1. PoO2 (polonium dioxide) (space group Fm-3m, No. 225): r²SCANh cell volume V (12 atoms) 160.1 Å³
2. CdClF (space group P4/nmm, No. 129): r²SCAN+D4 conventional cell volume (Z = 2) 100.3 Å³
3. Ca3Pt2Ga2 (space group Pbcm, No. 57): r2SCAN meta-GGA unit cell volume 625.2 Å³, number of formula units Z 4
4. ZrS2 (space group P63mc): rev-vdW-DF2 unit cell volume (6 atoms) 136.9 Å³
5. Li5MgGaAl (space group R3m, No. 160): r2SCAN meta-GGA volume of the conventional unit cell (hexagonal axes) 410.6 Å³, number of formula units Z 3, volume per atom 17.11 Å³
6. MgZn2STe2 (space group Imm2, No. 44): PET-MAD-S 1.6 (machine-learned potential) volume of the conventional unit cell (Z = 2) 319.9 Å³
7. A15 V3Ir: DFT-LDA volume of the unit cell (8 atoms) 103.5 Å³
8. La2Ru2PbSi (space group P4mm): PET-OMat-S (machine-learned potential) volume of the conventional unit cell 145.1 Å³, number of formula units Z 1
9. GaAl3P3Sb (space group Amm2, No. 38): r²SCAN+SOC unit cell volume 359.5 Å³, number of atoms in the cell 16, volume per atom 22.47 Å³
10. wurtzite MgS (space group P63mc): PET-OMat-S (machine-learned potential) cell volume (4 atoms) 92.31 Å³, volume per atom 23.08 Å³
11. CS2 (carbon disulfide) (space group Cmce, No. 64): HSE06+D3 volume of the conventional unit cell (12 atoms) 354.1 Å³
12. Mg2Bi3As (space group C2, No. 5): r2SCAN meta-GGA volume of the unit cell (Z = 2) 371.2 Å³, volume per atom 30.94 Å³
13. Cs2Na2TiTe4 (space group C222, No. 21): PET-MAD-S 1.6+D3(BJ) (machine-learned potential) cell volume 731.6 Å³, number of atoms in the cell 18, volume per atom 40.64 Å³
14. Zr2Au3 (space group P4/nmm, No. 129): r²SCAN+rVV10 unit cell volume (10 atoms) 189.8 Å³
15. LaRhSiN (space group P4/nmm): GGA-PBEsol unit cell volume (8 atoms) 128.7 Å³
16. AgSb2 (space group P21/c): PBE+D3(BJ) unit cell volume (Z = 4) 346.8 Å³, volume per atom 28.90 Å³